Computed values

NaAcPo<sub>2</sub> (R-3m, rhombohedral) by r2SCAN+rVV10 => vibrational contribution to the entropy at 50 K 47.6 J/(mol K), vibrational contribution to the entropy at 100 K 101.6 J/(mol K), vibrational contribution to the entropy at 200 K 166.4 J/(mol K), vibrational contribution to the entropy at 298 K 205.6 J/(mol K), vibrational contribution to the entropy at 600 K 274.8 J/(mol K), vibrational contribution to the entropy at 1000 K 325.6 J/(mol K)
Y2FeSi4 (Amm2) by DFT-r2SCAN => ΔE<sub>hull</sub> 71 meV/atom, crystal binding energy relative to isolated atoms 5.08 eV per atom, D(E<sub>F</sub>) 0.42 per eV per atom, Sommerfeld parameter γ from the bare DOS at E<sub>F</sub> 6.86 mJ/(mol K²), calculated density 4.53 g/cm³
La<sub>2</sub>YSn<sub>7</sub> (Cmmm, orthorhombic) by DFT-r2SCAN => ΔE<sub>hull</sub> 12 meV/atom, crystal binding energy relative to isolated atoms 4.11 eV per atom, D(E<sub>F</sub>) 0.39 per eV per atom, Sommerfeld parameter γ from the bare DOS at E<sub>F</sub> 9.1 mJ/(mol K²), calculated density 7.04 g/cm³, formation energy per atom including spin-orbit coupling -0.631 eV per atom
A15 V<sub>3</sub>Ir by PBEsol+DMFT => electronic heat capacity coefficient 7.724 mJ/(mol K²)
Zr<sub>4</sub>CuN<sub>2</sub> (Cmcm, orthorhombic) by DFT-r2SCAN => ΔE<sub>hull</sub> 0.0 meV/atom, crystal binding energy relative to isolated atoms 6.42 eV per atom, D(E<sub>F</sub>) 0.40 per eV per atom, Sommerfeld parameter γ from the bare DOS at E<sub>F</sub> 6.65 mJ/(mol K²), calculated density 7.08 g/cm³
CuAl (P-6m2, hexagonal) by DFT-r2SCAN => ΔE<sub>hull</sub> 101 meV/atom, crystal binding energy relative to isolated atoms 3.88 eV per atom, D(E<sub>F</sub>) 0.21 per eV per atom, Sommerfeld parameter γ from the bare DOS at E<sub>F</sub> 0.98 mJ/(mol K²), calculated density 5.66 g/cm³; vs observed: CuAl (η, C2/m): density = 5.31 g/cm³
Co2Pd2Ni3 (Cm) by PBEsol+DMFT => electronic heat capacity coefficient 238.77 mJ/(mol K²)
RhPd<sub>4</sub> (R-3m, rhombohedral) by DFT-r2SCAN => ΔE<sub>hull</sub> 28 meV/atom, crystal binding energy relative to isolated atoms 4.34 eV per atom, D(E<sub>F</sub>) 1.07 per eV per atom, Sommerfeld parameter γ from the bare DOS at E<sub>F</sub> 12.55 mJ/(mol K²), calculated density 11.87 g/cm³